First-principles data

formula; symmetry; case; functional; remark; result; measured
cubic Tl2TeCl6; Fm-3m, #225; hole carriers; r2SCAN+SOC; -; "maximum power factor per unit relaxation time (PF/τ) at 300 K 20 ×10¹⁰ W/(m K² s); maximum power factor per unit relaxation time (PF/τ) at 600 K 29 ×10¹⁰ W/(m K² s); maximum power factor per unit relaxation time (PF/τ) at 900 K 32 ×10¹⁰ W/(m K² s)"; -
rhombohedral La2Ni16Ga; R3m, #160; -; r²SCAN; -; formation enthalpy -0.17 eV atom⁻¹; -
rhombohedral Mg8HfSi7F48(01-12) surface; R-3, #148; -; r²SCAN; -; E_surf 0.48 J m-2; -
monoclinic Cd2Sn2Sb3As(110) surface; C2, #5; Cd termination above Sb; r2SCAN+rVV10; -; E_vac − EF 3.48 eV; -
tetragonal LaNiZnN; P4/nmm, #129; -; r²SCAN; -; "interband part of Im ε(ω) at a photon energy of 3 eV 6.5; interband part of Im ε(ω) at a photon energy of 5 eV 5.4"; -
InGaAlP3; Cm; -; r²SCAN; -; "crystal density 3.824 g/cm³; average nearest-neighbor distance 2.392 Å; cell length a 13.15 Å; lattice parameter b 3.958 Å; cell parameter along the c axis 5.618 Å; angle between the a and c axes of the conventional cell 115.3 degrees"; -
tetragonal Sn4Te5; I4/m, #87; -; PBEsol; -; mean atomic volume 31.6 Å^3/atom; -
rhombohedral La8IrPt3Te4; R-3m, #166; -; r2SCAN+rVV10; -; "lanthanum 5d occupation number per atom 2.0; occupied La 5d band centre relative to EF -2.71 eV; lanthanum 4f occupation number per atom 0.2; occupied La 4f band centre relative to EF -2.39 eV; iridium 5d occupation number per atom 8.1; occupied Ir 5d band centre relative to EF -2.56 eV"; -
tetragonal NaBa2SrTi2Ta2O12; P-4m2, #115; start: PBEsol; G₀W₀@PBEsol; -; "Fermi-level renormalisation factor Z from one-shot GW on PBEsol 0.57; G0W0 band narrowing at the Fermi level (PBEsol starting point) 4 %; G0W0 occupied bandwidth (PBEsol starting point) 0.35 eV"; -
tetragonal Au2InAlSe4; I-4, #82; -; r2SCAN+rVV10; -; quadrupole asymmetry parameter for selenium 0.94; -
CaLa2YS4; P2/m; -; r²SCAN; -; "minimum yttrium–sulfur bond distance d_min 2.79 Å; minimum calcium–sulfur bond distance d_min 2.81 Å; minimum lanthanum–sulfur bond distance d_min 2.93 Å"; -
monoclinic PdAs4; P21/c, #14; -; r²SCAN; -; "optical absorption per unit volume of a small spherical particle in water between 400 and 700 nm 12 μm²/μm³; optical absorption per unit volume of a small spherical particle in water between 700 and 1350 nm 7.2 μm²/μm³"; -
monoclinic Tl3Ga3SSe5; Cm, #8; -; r2SCAN+D3(BJ); -; orientationally averaged effective hole mass (harmonic average) 0.191 m_0; -
RaPo; Fm-3m; temperature: 300; HSE06; -; "lattice thermal conductivity along the most conductive direction at 300 K from the Boltzmann transport equation with HSE06 4.36 W m⁻¹ K⁻¹; average isotopically pure lattice thermal conductivity at 300 K (BTE, HSE06) 4.36 W m⁻¹ K⁻¹; HSE06-BTE ratio of four-phonon to total scattering for heat-conducting modes at T = 300 K 24.0 %; MFP below which phonons contribute 50% of κ_lat at 300 K (HSE06, BTE) 29.9 nm; lattice contribution to the a-axis thermal conductivity at 300 K (HSE06 + BTE) 4.36 W m⁻¹ K⁻¹; BTE-calculated LTC along the b axis at 300 K using HSE06 4.36 W m⁻¹ K⁻¹"; -
tetragonal La4AuIn3; P4/mmm, #123; -; r²SCAN; -; "single-crystal elastic constant C11 68.0 GPa; single-crystal elastic constant C12 38.1 GPa; single-crystal elastic constant C13 50.7 GPa; single-crystal elastic constant C33 70.5 GPa; single-crystal elastic constant C44 31.0 GPa; single-crystal elastic constant C66 34.4 GPa"; -
monoclinic Hf3NiPd3As4; Pm, #6; -; r²SCAN; -; "single-crystal elastic constant C11 183 GPa; single-crystal elastic constant C12 107 GPa; single-crystal elastic constant C13 93.0 GPa; single-crystal elastic constant C22 212 GPa; single-crystal elastic constant C23 114 GPa; single-crystal elastic constant C33 245 GPa"; -
orthorhombic Y6PdCu5; Cmmm, #65; -; r²SCAN; -; "partial DOS of Y 4d states at EF per eV and Y atom 0.73; partial DOS of Pd 4d states at EF per eV and Pd atom 0.16; partial DOS of Cu 3d states at EF per eV and Cu atom 0.10"; -
cubic double perovskite strontium aluminum tantalate; -; -2.4% uniaxial deformation along [001]; LDA; -; "ΔE vs. the undeformed cell 6.605 meV atom⁻¹; σ_uniaxial (tensile > 0) -8.010 GPa"; -
La2Pt4Zn3Al; P-4m2; -; r²SCAN; -; "zinc 3d occupation number per atom 9.9; occupied Zn 3d band centre relative to EF -7.42 eV; aluminum 3p occupation number per atom 2.3; occupied Al 3p band centre relative to EF -3.46 eV"; -
trigonal BaNbVO6; P3, #143; mobile electrons; HSE06+SOC; The electrons are so heavy that they may hop rather than move in bands, which the calculation assumes; "maximum power factor per unit relaxation time (PF/τ) at 300 K 8.9 ×10¹⁰ W/(m K² s); maximum power factor per unit relaxation time (PF/τ) at 600 K 8.2 ×10¹⁰ W/(m K² s); maximum power factor per unit relaxation time (PF/τ) at 900 K 7.3 ×10¹⁰ W/(m K² s)"; -
monoclinic PbTcO4I; C2/m, #12; -; r2SCAN+rVV10; -; "oxygen 2p occupation number per atom 4.7; DOS-weighted average of E − E_VBM over occupied O 2p states -4.07 eV; iodine 5p occupation number per atom 5.3; DOS-weighted average of E − E_VBM over occupied I 5p states -1.23 eV"; -
trigonal GeSiTe3; P-31m, #162; absolute temperature 600 K; r2SCAN+rVV10; -; "κ-weighted median phonon group velocity for transport along the most conductive direction 1.4 km/s; κ-weighted median phonon lifetime for transport along the most conductive direction 6.9 ps"; -
Y2RhSb; P21/m; -; r²SCAN; -; "modulus of rigidity (G) 36.8 GPa; E-modulus 96.1 GPa; Poisson's coefficient ν 0.31; crystal density 6.80 g/cm³; hydrostatic bulk modulus 81.3 GPa; universal anisotropy index (5G_V/GR + KV/KR − 6) 1.1"; -
La2YNi2; P4/mbm; -; r²SCAN; -; "average La Bader charge 0.98 e; average Y Bader charge 0.81 e; average Ni Bader charge -1.39 e"; -
monoclinic LaMgMnSnO6; Pc, #7; -; r2SCAN+U; -; "single-crystal elastic constant C44 64.1 GPa; single-crystal elastic constant C55 77.7 GPa; single-crystal elastic constant C66 81.4 GPa; single-crystal elastic constant C15 -20.1 GPa; single-crystal elastic constant C25 -11.0 GPa; single-crystal elastic constant C35 -11.5 GPa"; -
polar orthorhombic zirconium dioxide; -; biaxially strained by -0.5% in the (010) plane; PBEsol; -; "min. optical phonon freq. at Γ (imag. as negative) 125.4 cm⁻¹; ε∞ (isotropic average) 5.527; polarization-averaged long-wavelength refractive index 2.351"; unstrained ZrO2 (phase not stated): electronic permittivity = 4.8 (from refractive index squared), refractive index = 2.2 (average index)
Sn2HfS6; -; ultrathin sheet; r²SCAN; -; ionisation energy 6.97 eV; -
orthorhombic TiWB3; Cmcm, #63; -; r2SCAN, with independent particles; -; "extinction coefficient k of the film at 248 nm 2.18; optical constant n of the film at a wavelength of 248 nm 2.39"; -
zinc-blende beryllium polonide; -; start: r²SCAN; G₀W₀@r2SCAN; -; "lowest direct r2SCAN+G0W0 bandgap 2.93 eV; direct QP gap minus fundamental QP gap (G_0W_0 from r2SCAN) 0.31 eV"; -
monoclinic La4Te3S4; C2/m, #12; -; r2SCAN+SOC; -; intrinsic carrier density at 900 K 3.4e+15 cm⁻³; -
defect chalcopyrite cadmium thioaluminate; I-4, #82; hole carriers; r2SCAN+SOC; -; "Seebeck coefficient (1e+18 cm⁻³ doping, 300 K) 766 μV K⁻¹; Seebeck coefficient (1e+19 cm⁻³ doping, 300 K) 568 μV K⁻¹; Seebeck coefficient (1e+20 cm⁻³ doping, 300 K) 371 μV K⁻¹; Seebeck coefficient (1e+21 cm⁻³ doping, 300 K) 183 μV K⁻¹"; -
MnP-type platinum monogermanide; -; -; r²SCAN; -; bulk modulus K 161 GPa; -